First-principles data

crystal & symmetry & case & theory & result \\
\hline
tetragonal AuCl & I4$_{1}$/amd & vacant chlorine site & HSE06 & transition level ε(+/0) measured from the VBM 0.05 eV; transition level ε(+/0) measured down from the CBM 2.10 eV; transition level ε(0/-) measured from the VBM 1.05 eV; transition level ε(0/-) measured down from the CBM 1.10 eV \\
monoclinic Zn$_{2}$CdF$_{6}$ & C2/m & - & r2SCAN & heat of formation -2.5 eV atom⁻¹ \\
T-TaYO$_{4}$ & I4$_{1}$/a & tantalum-site tungsten & r²SCAN with HSE06 band edges & number of unpaired electrons in the +1 charge state 0.00; number of unpaired electrons in the 0 charge state 1; number of unpaired electrons in the -1 charge state 2 \\
Mg3IrBi & Pmma & - & r2SCAN & V$_{zz}$(Bi) 48.2 ×10²¹ V/m²; electric field gradient asymmetry η at the bismuth nucleus 0.17; Bi quadrupolar coupling constant C$_{Q}$ (absolute value) 492 MHz; highest zero-field quadrupole resonance frequency of the Bi nuclei 81.8 MHz \\